Calculated properties

Q: What does r2SCAN with HSE06 band edges give for interstitial N in YAl7N8 in Cm (in the growth that favours it most)?
A: The formation energy in the 0 charge state with the Fermi level at the valence band maximum is 3.86 eV, the formation energy in the -1 charge state with the Fermi level at the valence band maximum is 6.32 eV, the formation energy in the -2 charge state with the Fermi level at the valence band maximum is 11.65 eV and the formation energy in the -3 charge state with the Fermi level at the valence band maximum is 15.07 eV.

Task: estimate the r2SCAN with HSE06 band edges result for antisite Se on the S sublattice (Se<sub>S</sub>) in Cu<sub>2</sub>CdGeSe<sub>3</sub>S in Cm, monoclinic (at the allowed chemical potentials that minimize its formation energy).
Answer: formation energy in the 0 charge state with the Fermi level at the valence band maximum -0.05 eV

Task: estimate the r2SCAN with HSE06 band edges result for H in an interstitial position (H<sub>i</sub>) in NaBa<sub>4</sub>Sb<sub>3</sub>O<sub>12</sub> in Im-3m, cubic (at the allowed chemical potentials that minimize its formation energy).
Answer: formation energy in the +1 charge state with the Fermi level at the valence band maximum -1.76 eV and formation energy in the -1 charge state with the Fermi level at the valence band maximum 5.14 eV

Task: estimate the r2SCAN with HSE06 band edges result for C on N's site in LaCuHf2N4 in Cmcm (site 4a at 0 0 0, in equilibrium with the phases into which the crystal would decompose) (remark: further charges may be stable).
Answer: formation energy in the -1 charge state with the Fermi level at the valence band maximum 4.62 eV

Task: estimate the r2SCAN with HSE06 band edges result for interstitial N (N<sub>i</sub>) in BaSiN<sub>2</sub> in Cmce, orthorhombic (at the allowed chemical potentials that minimize its formation energy).
Answer: formation energy in the +3 charge state with the Fermi level at the valence band maximum 3.45 eV, formation energy in the +2 charge state with the Fermi level at the valence band maximum 2.67 eV, formation energy in the 0 charge state with the Fermi level at the valence band maximum 3.60 eV, formation energy in the -1 charge state with the Fermi level at the valence band maximum 5.42 eV and formation energy in the -2 charge state with the Fermi level at the valence band maximum 8.90 eV

Task: estimate the r2SCAN with HSE06 band edges result for antisite N on the Ga sublattice (N<sub>Ga</sub>) in Ca<sub>6</sub>GaN<sub>5</sub> in P6<sub>3</sub>/mcm, hexagonal (at the allowed chemical potentials that minimize its formation energy) (remark: further charges may be stable).
Answer: formation energy in the +1 charge state with the Fermi level at the valence band maximum 1.78 eV and formation energy in the 0 charge state with the Fermi level at the valence band maximum 3.39 eV

Task: estimate the r2SCAN with HSE06 band edges result for H in an interstitial position (H<sub>i</sub>) in Zn<sub>2</sub>Ti<sub>3</sub>O<sub>8</sub> in P4<sub>3</sub>32, cubic (at the allowed chemical potentials that minimize its formation energy) (remark: further charges may be stable).
Answer: formation energy in the +1 charge state with the Fermi level at the valence band maximum -2.58 eV, formation energy in the 0 charge state with the Fermi level at the valence band maximum 1.28 eV and formation energy in the -1 charge state with the Fermi level at the valence band maximum 6.41 eV

Task: estimate the r2SCAN with HSE06 band edges result for a C atom occupying an O lattice site (C<sub>O</sub>) in Nb<sub>2</sub>O<sub>2</sub>(SO<sub>4</sub>)<sub>3</sub> in Pna2<sub>1</sub>, orthorhombic (4a site (0.21, 0.47, 0.04), most favorable growth conditions for the defect).
Answer: formation energy in the +2 charge state with the Fermi level at the valence band maximum 0.23 eV, formation energy in the +1 charge state with the Fermi level at the valence band maximum 2.18 eV, formation energy in the 0 charge state with the Fermi level at the valence band maximum 5.53 eV, formation energy in the -1 charge state with the Fermi level at the valence band maximum 9.28 eV and formation energy in the -2 charge state with the Fermi level at the valence band maximum 13.81 eV

Task: estimate the r2SCAN with HSE06 band edges result for the K vacancy (V<sub>K</sub>) in KNa<sub>2</sub>P<sub>3</sub>O<sub>9</sub> in P-1, triclinic (at the allowed chemical potentials that minimize its formation energy) (remark: further charges may be stable).
Answer: formation energy in the 0 charge state with the Fermi level at the valence band maximum 1.08 eV and formation energy in the -1 charge state with the Fermi level at the valence band maximum 3.00 eV

Task: estimate the r2SCAN+rVV10 with HSE06 band edges result for a Ge atom occupying an As lattice site (Ge<sub>As</sub>) in orthorhombic SiAs<sub>2</sub> (Wyckoff site 4h, x = 0.1, y = 0.61, z = 0.5, growth conditions giving the lowest defect formation energy).
Answer: formation energy in the +1 charge state with the Fermi level at the valence band maximum 1.18 eV, formation energy in the 0 charge state with the Fermi level at the valence band maximum 0.89 eV and formation energy in the -1 charge state with the Fermi level at the valence band maximum 1.39 eV

Q: What does r2SCAN+rVV10 with HSE06 band edges give for F on S's site in Sb2S3 in C2/m (site 4i at 0.43 0 0.15, in the growth that favours it most) (remark: further charges may be stable)?
A: The formation energy in the +1 charge state with the Fermi level at the valence band maximum is -0.50 eV, the formation energy in the 0 charge state with the Fermi level at the valence band maximum is 0.89 eV and the formation energy in the -1 charge state with the Fermi level at the valence band maximum is 2.21 eV.

Q: What does r2SCAN with HSE06 band edges give for a Ni atom occupying a Zn lattice site (Ni<sub>Zn</sub>) in ordered Cd<sub>0.5</sub>Zn<sub>0.5</sub>S in Pna2<sub>1</sub>, orthorhombic (at the allowed chemical potentials that minimize its formation energy)?
A: The formation energy in the +2 charge state with the Fermi level at the valence band maximum is 0.64 eV, the formation energy in the +1 charge state with the Fermi level at the valence band maximum is -0.11 eV, the formation energy in the 0 charge state with the Fermi level at the valence band maximum is 0.45 eV, the formation energy in the -1 charge state with the Fermi level at the valence band maximum is 2.78 eV and the formation energy in the -2 charge state with the Fermi level at the valence band maximum is 6.41 eV.

Task: estimate the r2SCAN with HSE06 band edges result for the F vacancy (V<sub>F</sub>) in Al<sub>2</sub>Sn(BO<sub>3</sub>)<sub>2</sub>F<sub>2</sub> in I4<sub>1</sub>/amd, tetragonal (at the allowed chemical potentials that minimize its formation energy).
Answer: formation energy in the +1 charge state with the Fermi level at the valence band maximum -0.65 eV, formation energy in the 0 charge state with the Fermi level at the valence band maximum 3.33 eV and formation energy in the -1 charge state with the Fermi level at the valence band maximum 7.76 eV

Task: estimate the r2SCAN+rVV10 with HSE06 band edges result for As on S's site in NbS4 in C2/c (site 8f at 0.25 0.44 0.56, in the growth that favours it most).
Answer: formation energy in the 0 charge state with the Fermi level at the valence band maximum 1.37 eV and formation energy in the -1 charge state with the Fermi level at the valence band maximum 2.10 eV

Q: What does r2SCAN+rVV10 with HSE06 band edges give for a N atom occupying a S lattice site (N<sub>S</sub>) in SnS<sub>2</sub> in R-3m, rhombohedral (6c site (0, 0, 0.14), most favorable growth conditions for this defect)?
A: The formation energy in the +2 charge state with the Fermi level at the valence band maximum is 2.21 eV, the formation energy in the +1 charge state with the Fermi level at the valence band maximum is 2.48 eV, the formation energy in the 0 charge state with the Fermi level at the valence band maximum is 3.20 eV and the formation energy in the -1 charge state with the Fermi level at the valence band maximum is 4.54 eV.

Task: estimate the r2SCAN+rVV10 with HSE06 band edges result for a C atom occupying a N lattice site (C<sub>N</sub>) in hexagonal BN (at the allowed chemical potentials that minimize its formation energy) (remark: further charges may be stable; The perfect crystal gains by a distortion that a defect or a carrier set off in another calculation, so it is probably unstable at 0 K, and these numbers are for the undistorted form).
Answer: formation energy in the 0 charge state with the Fermi level at the valence band maximum 1.81 eV and formation energy in the -1 charge state with the Fermi level at the valence band maximum 4.27 eV

Task: estimate the r2SCAN with HSE06 band edges result for Ti on Al's site in TlAlSiO4 in Pnma (in the growth that favours it most) (remark: further charges may be stable).
Answer: formation energy in the +1 charge state with the Fermi level at the valence band maximum -2.68 eV

Task: estimate the r2SCAN with HSE06 band edges result for C on N's site in Mg4TiN4 in P-1 (site 2i at 0.49 0.81 0.89, in the growth that favours it most).
Answer: formation energy in the 0 charge state with the Fermi level at the valence band maximum 2.19 eV and formation energy in the -1 charge state with the Fermi level at the valence band maximum 3.56 eV

Q: What does r2SCAN with HSE06 band edges give for interstitial Ti (Ti<sub>i</sub>) in PbTiO<sub>3</sub> in C2/c, monoclinic (at the allowed chemical potentials that minimize its formation energy) (remark: further charges may be stable)?
A: The formation energy in the +4 charge state with the Fermi level at the valence band maximum is -6.05 eV and the formation energy in the +3 charge state with the Fermi level at the valence band maximum is -3.56 eV.

Q: What does r2SCAN with HSE06 band edges give for the O vacancy (V<sub>O</sub>) in Rh2O3(II)-type Al<sub>2</sub>O<sub>3</sub> (4c site (0, 0.95, 0.25), most favorable growth conditions for this defect) (remark: further charges may be stable)?
A: The formation energy in the +2 charge state with the Fermi level at the valence band maximum is -6.68 eV, the formation energy in the +1 charge state with the Fermi level at the valence band maximum is -2.55 eV and the formation energy in the 0 charge state with the Fermi level at the valence band maximum is 1.86 eV.

Q: What does r2SCAN with HSE06 band edges give for N on S's site in Mg5CdS6 in C2/m (site 8j at 0.24 0.17 0.25, in the growth that favours it most)?
A: The formation energy in the +1 charge state with the Fermi level at the valence band maximum is 2.90 eV, the formation energy in the 0 charge state with the Fermi level at the valence band maximum is 3.20 eV and the formation energy in the -1 charge state with the Fermi level at the valence band maximum is 3.67 eV.

Task: estimate the r2SCAN+rVV10 with HSE06 band edges result for interstitial Th (Th<sub>i</sub>) in beta-ThCl<sub>4</sub> (at the allowed chemical potentials that minimize its formation energy) (remark: From another starting structure this defect rearranged the whole cell, so a lower form exists, its energies are upper limits, and its levels may be wrong).
Answer: formation energy in the -2 charge state with the Fermi level at the valence band maximum 10.94 eV

Task: estimate the r2SCAN with HSE06 band edges result for a F atom occupying an O lattice site (F<sub>O</sub>) in SiO<sub>2</sub> in I-42d, tetragonal (at the allowed chemical potentials that minimize its formation energy) (remark: further charges may be stable).
Answer: formation energy in the +1 charge state with the Fermi level at the valence band maximum -2.76 eV, formation energy in the 0 charge state with the Fermi level at the valence band maximum 2.44 eV and formation energy in the -1 charge state with the Fermi level at the valence band maximum 7.63 eV

Q: What does r2SCAN with HSE06 band edges give for Zr on Y's site in Y2(CN2)3 in R-3c (in equilibrium with the phases into which the crystal would decompose)?
A: The formation energy in the +1 charge state with the Fermi level at the valence band maximum is -1.21 eV, the formation energy in the 0 charge state with the Fermi level at the valence band maximum is 2.65 eV, the formation energy in the -1 charge state with the Fermi level at the valence band maximum is 6.80 eV, the formation energy in the -2 charge state with the Fermi level at the valence band maximum is 11.52 eV and the formation energy in the -3 charge state with the Fermi level at the valence band maximum is 16.55 eV.

Q: What does r2SCAN+rVV10 with HSE06 band edges give for a C atom occupying an As lattice site (C<sub>As</sub>) in AgIn<sub>2</sub>AsS<sub>2</sub> in I-4m2, tetragonal (at the allowed chemical potentials that minimize its formation energy)?
A: The formation energy in the 0 charge state with the Fermi level at the valence band maximum is 3.28 eV and the formation energy in the -1 charge state with the Fermi level at the valence band maximum is 3.33 eV.

Task: estimate the r2SCAN with HSE06 band edges result for antisite Sc on the Al sublattice (Sc<sub>Al</sub>) in ScAl<sub>3</sub>C<sub>3</sub> in P6<sub>3</sub>/mmc, hexagonal (Wyckoff position 4f (1/3, 2/3, 0.63), most favorable growth conditions for the defect).
Answer: formation energy in the 0 charge state with the Fermi level at the valence band maximum 0.86 eV, formation energy in the -1 charge state with the Fermi level at the valence band maximum 1.91 eV and formation energy in the -2 charge state with the Fermi level at the valence band maximum 3.01 eV

Task: estimate the r2SCAN with HSE06 band edges result for interstitial As (As<sub>i</sub>) in CaCuAs in P6<sub>3</sub>/mmc, hexagonal (at the allowed chemical potentials that minimize its formation energy) (remark: further charges may be stable).
Answer: formation energy in the 0 charge state with the Fermi level at the valence band maximum 1.38 eV, formation energy in the -1 charge state with the Fermi level at the valence band maximum 1.38 eV, formation energy in the -2 charge state with the Fermi level at the valence band maximum 1.80 eV and formation energy in the -3 charge state with the Fermi level at the valence band maximum 2.36 eV

Q: What does r2SCAN+rVV10 with HSE06 band edges give for a Sn atom occupying a Bi lattice site (Sn<sub>Bi</sub>) in tetradymite Bi<sub>2</sub>Te<sub>2</sub>S (at the allowed chemical potentials that minimize its formation energy) (remark: further charges may be stable)?
A: The formation energy in the +1 charge state with the Fermi level at the valence band maximum is 0.04 eV, the formation energy in the 0 charge state with the Fermi level at the valence band maximum is 0.51 eV and the formation energy in the -1 charge state with the Fermi level at the valence band maximum is 0.82 eV.

Task: estimate the r2SCAN with HSE06 band edges result for antisite Si on the In sublattice (Si<sub>In</sub>) in CuInSiS<sub>4</sub> in I-4, tetragonal (at the allowed chemical potentials that minimize its formation energy).
Answer: formation energy in the +1 charge state with the Fermi level at the valence band maximum -0.56 eV and formation energy in the -1 charge state with the Fermi level at the valence band maximum 4.00 eV

Q: What does r2SCAN with HSE06 band edges give for a P atom occupying a Si lattice site (P<sub>Si</sub>) in triclinic CaSi<sub>2</sub>O<sub>5</sub> (Wyckoff 2i, x = 0.37, y = 0.3, z = 0.93, growth conditions giving the defect its lowest formation energy)?
A: The formation energy in the +1 charge state with the Fermi level at the valence band maximum is -2.61 eV, the formation energy in the 0 charge state with the Fermi level at the valence band maximum is 3.32 eV and the formation energy in the -1 charge state with the Fermi level at the valence band maximum is 7.96 eV.

Q: What does r2SCAN with HSE06 band edges give for Y on Ca's site in CaCN2 in R-3m (in the growth that favours it most) (remark: further charges may be stable)?
A: The formation energy in the +1 charge state with the Fermi level at the valence band maximum is -2.08 eV and the formation energy in the -1 charge state with the Fermi level at the valence band maximum is 5.91 eV.

Q: What does r2SCAN+rVV10 with HSE06 band edges give for interstitial S (S<sub>i</sub>) in ordered BaSe<sub>0.8</sub>S<sub>0.2</sub> in Immm, orthorhombic (at the allowed chemical potentials that minimize its formation energy) (remark: further charges may be stable)?
A: The formation energy in the +2 charge state with the Fermi level at the valence band maximum is 0.71 eV, the formation energy in the +1 charge state with the Fermi level at the valence band maximum is 0.97 eV, the formation energy in the 0 charge state with the Fermi level at the valence band maximum is 1.09 eV and the formation energy in the -2 charge state with the Fermi level at the valence band maximum is 5.97 eV.